Simulation summary

DFT-r2SCAN run on Fe₂O₃ (iron(III) oxide) (space group C2) finished: total magnetic moment per atom = 0.5 μ_B/atom [experiment: Fe2O3 (γ, Fd-3m): saturation moment per atom = 0.46 μB (extrapolated to 0 K)]
DFT-PBEsol run on RbWN₂ (space group Fd-3m) finished: total magnetic moment per atom = 0.0 μ_B/atom
DFT-r2SCAN run on La₄PdTl₁₂ (space group I4/mmm) finished: total magnetic moment per atom = 0.0 μ_B/atom
r2SCAN+D4 run on (S₂Cl)(AsF₆) (space group P1) finished: total magnetic moment per atom = 0.0 μ_B/atom
DFT-r2SCAN run on Ti₂W₅Tc (space group P4/mmm) finished: total magnetic moment per atom = 0.0 μ_B/atom
DFT-r2SCAN run on Sc3CoC4 (space group Immm) finished: total magnetic moment per atom = 0.0 μ_B/atom
r2SCAN+rVV10 run on LiTiPdAl (space group F-43m) finished: total magnetic moment per atom = 0.0 μ_B/atom
r2SCAN+rVV10 run on Cs₂MgCdBr₆ (space group Fm-3m) finished: total magnetic moment per atom = 0.0 μ_B/atom
r2SCAN+rVV10 run on Ba₂P (space group Fd-3m) finished: total magnetic moment per atom = 0.0 μ_B/atom
r2SCAN+rVV10 run on InTaO₃ (space group R-3) finished: total magnetic moment per atom = 0.0 μ_B/atom
DFT-PBE run on YPdGa (space group Pnma) finished: total magnetic moment per atom = 0.0 μ_B/atom
DFT-HSE06 run on LiScPdSn (space group F-43m) finished: total magnetic moment per atom = 0.0 μ_B/atom
r2SCAN+U+rVV10 run on Ca₇Fe₂O₁₀ (space group R-3m) finished: total magnetic moment per atom = 0.0 μ_B/atom
r2SCAN+U run on Ca2FeTaO6 (space group P21/m) finished: total magnetic moment per atom = 0.0 μ_B/atom
DFT-r2SCAN run on NaBaP (space group P-62m) finished: total magnetic moment per atom = 0.0 μ_B/atom
r2SCAN+rVV10 run on CoPSe (space group Pmn21) finished: total magnetic moment per atom = 0.0 μ_B/atom
DFT-r2SCAN run on LiRhSn₄ (space group I4/mcm) finished: total magnetic moment per atom = 0.0 μ_B/atom
DFT-r2SCAN run on AgF (silver(I) fluoride) (space group F-43m) finished: total magnetic moment per atom = 0.0 μ_B/atom
r2SCAN+D4 run on ZnB₂O₄ (zinc metaborate) (space group C2) finished: total magnetic moment per atom = 0.0 μ_B/atom
r2SCAN+rVV10 run on RbSrCl₃ (space group P4/mmm) finished: total magnetic moment per atom = 0.0 μ_B/atom
r2SCAN+rVV10 run on rock-salt calcium telluride (space group Fm-3m) finished: total magnetic moment per atom = 0.0 μ_B/atom
DFT-r2SCAN run on RhAsS (space group F-43m) finished: total magnetic moment per atom = 0.0 μ_B/atom
DFT-r2SCAN run on Zr₃GeO₈ (space group I-42m) finished: total magnetic moment per atom = 0.0 μ_B/atom
DFT-r2SCAN run on Ba₂BC₂N₂(CN) (space group R3m) finished: total magnetic moment per atom = 0.0 μ_B/atom